* W3MoTe2Se6 in P3m1: r²SCAN shifted to the HSE06 gap+SOC ordinary-ray index of refraction at a wavelength of 589 nm 4.63, n (E ∥ c, λ = 589 nm) 3.49
* C15H11ClO2 in P21, monoclinic: r²SCAN+rVV10 shifted to the HSE06 gap n (E ∥ b, λ = 589 nm) 1.80, index of refraction at 15° to the a-axis for a wavelength of 589 nm 1.81, n(589 nm) at 16° from c 1.87
* RbC4N5 in P21/c: r²SCAN shifted to the HSE06 gap n(589 nm) at 17° from c 1.42, index of refraction at 30° to the a-axis for a wavelength of 589 nm 1.86, n (E ∥ b, λ = 589 nm) 1.87
* TlAuH2F8 in P-1: r²SCAN+rVV10 shifted to the HSE06 gap refractive index for 589 nm light polarised at an angle of 56° to the b-axis 1.63, n(589 nm) at 35° from c 1.74, index of refraction at 33° to the a-axis for a wavelength of 589 nm 1.90
* CaAu2F8 in P4/mcc: r²SCAN shifted to the HSE06 gap ordinary-ray index of refraction at a wavelength of 589 nm 1.59, n (E ∥ c, λ = 589 nm) 1.68
* C10H14Cl6N4Sn in P-1, triclinic: r²SCAN+rVV10 shifted to the HSE06 gap index of refraction at 29° to the a-axis for a wavelength of 589 nm 1.66, refractive index for 589 nm light polarised at an angle of 61° to the b-axis 1.84, n(589 nm) at 30° from c 2.00
* RbVO(PO4) in P212121, orthorhombic: r²SCAN+U shifted to the HSE06 gap n_a(589 nm) 1.60, n (E ∥ b, λ = 589 nm) 1.68, n (E ∥ c, λ = 589 nm) 1.73
* KCuZrS3 in Cmcm, orthorhombic: r²SCAN shifted to the HSE06 gap n_a(589 nm) 2.98, n (E ∥ b, λ = 589 nm) 2.66, n (E ∥ c, λ = 589 nm) 3.27